formula & symmetry & method & unit cell volume [Å³] & number of atoms in the cell \\
\hline
MnBa$_2$Te$_3$ & Pnma, No. 62 & r²SCAN & 892.1 & 24 \\